Simulation summary

When CaYGe₂ (#63) is calculated with r²SCAN, the unit cell volume is 412.0 Å³ and the number of atoms in the cell is 16.

We ran HSE12s on SrMgTiPt₂ (#119) and found that its volume of the unit cell is 210.9 Å³ and its number of formula units Z is 2.

We ran PET-OMAD-S (machine-learned potential) on Au₄Ga₃Bi₃ (#156) and found that its unit cell volume is 228.6 Å³, its number of formula units Z is 1 and its volume per atom is 22.86 Å³.

We ran PBEsol on Mn₃Fe₄Ni (#12) and found that its unit cell volume (Z = 2) is 175.3 Å³ and its volume per atom is 10.95 Å³.

We ran r²SCAN on NiAs-type vanadium phosphide and found that its conventional cell volume (Z = 2) is 55.96 Å³.

When strontium scandate (SrSc₂O₄) (#12) is calculated with vdW-DF-C09, the unit cell volume (Z = 4) is 388.9 Å³ and the volume per atom is 13.89 Å³.

We ran PBEsol on yttrium oxide (Y₂O₃) (#60) and found that its unit cell volume is 276.6 Å³, its number of formula units Z is 4 and its volume per atom is 13.83 Å³.

We ran r2SCAN+rVV10 on B₆S (#166) and found that its unit-cell volume (hexagonal axes) is 371.7 Å³, its number of atoms in the cell is 42 and its volume per atom is 8.850 Å³.

We ran HSE06 on LiSbS2 (Cc) and found that its cell volume is 354.4 Å³, its number of atoms in the cell is 16 and its volume per atom is 22.15 Å³.

When Li₄TeO₅ (#2) is calculated with r²SCAN, the conventional cell volume (Z = 2) is 182.2 Å³.

When magnesium selenate (MgSeO₄) (#63) is calculated with HSE06, the unit cell volume is 295.0 Å³ and the number of formula units Z is 4.

When lithium niobate-type zinc metagermanate is calculated with rigid-ion Morse (force field), the cell volume (hexagonal axes) is 283.4 Å³ and the number of atoms in the cell is 30.

We ran LDA on InAl₂As₃ (#156) and found that its unit-cell volume (Z = 1) is 143.4 Å³.

When TmTa₂N₄ (#63) is calculated with r²SCAN, the unit-cell volume (28 atoms) is 320.9 Å³ and the volume per atom is 11.46 Å³.

When SiSbCl (#156) is calculated with rev-vdW-DF2, the conventional cell volume (Z = 1) is 75.99 Å³ and the volume per atom is 25.33 Å³.

We ran WC on cadmium gallium selenide (CdGa₂Se₄) (#111) and found that its conventional cell volume (7 atoms) is 177.6 Å³.

We ran r2SCAN+U+rVV10 on vanadium oxydifluoride (VOF₂) (#46) and found that its volume of the unit cell is 204.6 Å³, its number of atoms in the cell is 16 and its volume per atom is 12.79 Å³.

We ran PET-MAD-S 1.6 (machine-learned potential) on zinc tin nitride (ZnSnN₂) (#187) and found that its unit cell volume is 51.12 Å³ and its number of formula units Z is 1.

We ran PET-OMat-S (machine-learned potential) on ZrTiMoPd (P4mm) and found that its cell volume is 69.18 Å³ and its number of atoms in the cell is 4.

We ran r²SCAN on CrMnB₃ (#63) and found that its unit cell volume is 160.2 Å³ and its number of atoms in the cell is 20.

We ran r2SCAN+rVV10 on MgCuP (#216) and found that its conventional cell volume is 192.5 Å³ and its number of atoms in the cell is 12.

We ran r²SCAN on walstromite (BaCa₂Si₃O₉) and found that its unit cell volume is 398.7 Å³ and its number of formula units Z is 2.

We ran r²SCAN on KLiS₂O₇ (#5) and found that its cell volume V is 288.6 Å³, its number of formula units Z is 2 and its volume per atom is 13.12 Å³.

We ran r²SCAN on KTl₂NpF₈ (#119) and found that its unit cell volume is 438.2 Å³, its number of atoms in the cell is 24 and its volume per atom is 18.26 Å³.

We ran PBEsol on monoclinic CaSi₂O₅ and found that its volume of the unit cell is 321.9 Å³ and its number of formula units Z is 4.

When Ra3AlO5 (I4/mcm) is calculated with r²SCAN, the unit cell volume is 658.8 Å³ and the number of formula units Z is 4.

When LiScGe (#189) is calculated with r²SCAN, the unit-cell volume (9 atoms) is 156.9 Å³.

When LiNi3Ga (Pnma) is calculated with r²SCAN, the cell volume is 223.0 Å³ and the number of atoms in the cell is 20.

We ran PBE+D3(BJ) on HfSeTe (#186) and found that its unit-cell volume is 160.3 Å³, its number of formula units Z is 2 and its volume per atom is 26.72 Å³.

When La₂CuRhO₆ (#148) is calculated with r2SCAN+rVV10, the cell volume (hexagonal axes) is 359.4 Å³ and the number of formula units Z is 3.

When MnCo₂Ni₄Pt (#42) is calculated with PBEsol, the volume of the unit cell is 363.2 Å³ and the number of atoms in the cell is 32.

When Mo₂AlC MAX phase is calculated with PBEsol, the volume of the unit cell is 104.3 Å³, the number of formula units Z is 2 and the volume per atom is 13.04 Å³.